We ran DFT (r2SCAN) on AuCrGeSe3 (#63) and found that its elastic constant (C44) is 24.2 GPa, its elastic constant (C55) is 29.4 GPa and its elastic constant (C66) is 37.1 GPa.

We ran DFT (r2SCAN) on SrAuIn2 (#63) and found that its elastic constant (C11) is 102 GPa, its elastic constant (C12) is 41.4 GPa, its elastic constant (C13) is 51.8 GPa, its elastic constant (C22) is 79.7 GPa, its elastic constant (C23) is 20.5 GPa and its elastic constant (C33) is 82.0 GPa.

We ran DFT (r2SCAN) on MgAu6Ge (#139) (remark: elastically unstable) and found that its elastic constant (C11) is 152 GPa, its elastic constant (C12) is 74.4 GPa, its elastic constant (C13) is 114 GPa, its elastic constant (C33) is 182 GPa, its elastic constant (C44) is -1.0 GPa and its elastic constant (C66) is 2.5 GPa.

We ran DFT (r2SCAN) on Sr2Cu2ZnO2Se2 (#139) and found that its elastic constant (C11) is 165 GPa, its elastic constant (C12) is 72.4 GPa, its elastic constant (C13) is 47.9 GPa, its elastic constant (C33) is 98.4 GPa, its elastic constant (C44) is 28.9 GPa and its elastic constant (C66) is 56.1 GPa.